- rhombohedral InGeTe₂ (R3̄m, No. 166), +3% biaxial strain in the (0001) plane: rev-vdW-DF2 volume per atom 30 Å³ per atom
- orthorhombic Nb₁₂In₃Si (Pmmm, No. 47): r²SCAN calculated energy gap 0.0 eV
- rhombohedral LiRuF₆ (R3̄, No. 148): r2SCAN with spin–orbit coupling magnetocrystalline anisotropy constant -0.24 MJ/m³, magnetocrystalline anisotropy (MCA) -0.15 meV per magnetic atom
- Mg2ZnWN4 (I-42m), electrons: HSE06 with spin–orbit coupling S (300 K, doping 1e+18 cm⁻³) -472 μV/K, S (300 K, doping 1e+19 cm⁻³) -275 μV/K, S (300 K, doping 1e+20 cm⁻³) -103 μV/K, S (300 K, doping 1e+21 cm⁻³) -23 μV/K
- monoclinic CaTlSbBr₂Cl₄ (C2, No. 5): LDA (remark: doubtful) electron effective mass 1.24 mₑ
- KLa2RuO6 (C2/m): HSE06 (remark: not the ground state) wavenumber of the lowest-lying optical phonon at the Brillouin zone centre (negative if imaginary) 61.80 1/cm
- orthorhombic Ba₃AgAl₄ (Pmmn, No. 59): r²SCAN main component V_zz of the EFG tensor at Ag -15.2 ×10²¹ V/m², (V_xx − V_yy)/V_zz at the Ag site 0.53
- Mo2PtRh (I4/mmm): r²SCAN product of resistivity and electron mean free path in the ab plane 6.617 10⁻¹⁶ Ω m², ρλ product along [001] 9.638 10⁻¹⁶ Ω m²
- tetragonal HfVO₄ (I4₁md, No. 109): HSE06 calculated lowest direct bandgap 2.46 eV, calculated band-gap energy (incl. SOC) 2.46 eV
- Mg7FeSi4O16 (P-1): r2SCAN+U shifted to the HSE06 gap direct optical absorption onset E_onset at 1 μm⁻¹ 6.29 eV, calculated absorption onset relative to the band gap 2.24 eV, direct optical absorption onset E_onset at 10 μm⁻¹ 7.22 eV, α_dir(589 nm) 0.00 per μm, theoretical maximum power conversion efficiency of a 0.5 μm thick solar cell from direct absorption 0.0 %
- monoclinic Zn₄S₂SeTe (Pm, No. 6), +1.6% uniaxial strain along [100], other dimensions held: r2SCAN+D3(BJ) average ε_∞ 6.269, directionally averaged long-wavelength refractive index 2.504
- wurtz-stannite Cu₂CdSiS₄: r²SCAN crystallographic density D_x 4.30 g/cm3, E_hull (compound itself excluded from the hull) -17 meV atom⁻¹, cohesive energy 3.81 eV/atom; vs measured: density 4.258 g/cm³ (wurtz-stannite, 300 K, X-ray)
- orthorhombic Sr₄RhTaO₈ (Cmmm, No. 65), antisite Rh on the Ta sublattice: r2SCAN with HSE06 band edges E(2-/3-) - E_VBM 3.09 eV, E_CBM - E(2-/3-) 0.41 eV
- Fr2BaSrF6 (Fm-3m): OFR2 electron effective mass 0.41 mₑ
- (101)-oriented tetragonal SrRh₂Sb₂ surface (P4/nmm, No. 129): r²SCAN specific surface energy 0.9 J/m2
- B2 LiTl: r²SCAN Drude plasma energy ħΩ_p 8.92 eV, RMS Fermi velocity 13.7 ×10⁵ m/s, figure of merit ρ_0λ 8.69 ×10⁻¹⁶ Ω m²
- SrAl (P63/mmc), (10-10) surface, 11.6 Å film: PBEsol specific surface energy 0.8 J/m2
- monoclinic Au₂Ga₂TeSe₃ (C2, No. 5): vdW-DF3-opt2 (remark: doubtful: the gap is so narrow that the bands may be crossed or inverted) calculated energy gap 0.1 eV
- RbCeSe4 (P4/nbm): r2SCAN+rVV10 formation energy per atom -1.4 eV/atom
- monoclinic MnNi₂Pt₈ (C2/m, No. 12): r²SCAN crystallographic density D_x 18 g/cm3
- rhombohedral KErO₂ (R3̄m, No. 166), Er interstitial, in the growth that favours it most: r2SCAN with HSE06 band edges (remark: further charges may be stable) defect formation enthalpy with the Fermi energy at midgap 3.97 eV
- La2Ni3Sb4 (P-4m2): r²SCAN real part of the dielectric function at 633 nm 1.7, Im(ε) at 633 nm 15
- a-Si-C-B (17 at.% C and 13 at.% B, balance Si, ρ = 2.531 g/cm³): r2SCAN+rVV10 (remark: a learned potential made the glass; this method failed its lab check; its conductivities tend to be low) κ_AF at 300 K 0.793 W/mK, thermal diffusivity κ/(ρc) at 300 K 0.408 mm²/s
- orthorhombic BeAl₂SiN₄ (C222₁, No. 20), neutral N monovacancy: r²SCAN ΔM_tot per vacancy 1 μ_B
- Cd2SnGeP4 (I-4), P vacancy: r2SCAN with HSE06 band edges E(+/0) - E_VBM 0.57 eV, E_CBM - E(+/0) 0.83 eV, E(0/-) - E_VBM 0.85 eV, E_CBM - E(0/-) 0.55 eV
- tetragonal CrRhIr (I4mm, No. 107): r²SCAN imaginary dielectric function ε_2 (interband only) at 3 eV 26, imaginary dielectric function ε_2 (interband only) at 5 eV 6.1
- NdLuSc2O6 (P21/m): r²SCAN formation energy per atom -3.8 eV/atom
- rhombohedral rubidium bromate (RbBrO₃) (R3m, No. 160): r²SCAN (remark: signs depend on the cell's orientation) electro-optic coefficient r33 -2.65 pm/V, electro-optic coefficient r51 -0.85 pm/V, electro-optic coefficient r13 -0.53 pm/V, electro-optic coefficient r22 0.30 pm/V
- Rh2FeAl (P4/mmm): r²SCAN imaginary dielectric function ε_2 (interband only) at 3 eV 20, imaginary dielectric function ε_2 (interband only) at 5 eV 6.8
- cubic RuSi(100) deposited on trigonal La₂O₃(0001): r2SCAN+rVV10 ideal work of separation (W_sep) 1.63 J/m2, shortest nearest-neighbor distance across the interface 1.72 angstrom, interfacial dipole shift 1.38 eV
- Cs2MnRhH6 (P-3m1): HSE06 calculated spin-resolved band gap (one channel) 3.61 eV
- tetragonal W₅Al (P4/mmm, No. 123), on the lattice of Cr5Al: EV93 density of states within about 0.2 eV of the Fermi energy 0.738 states/eV per atom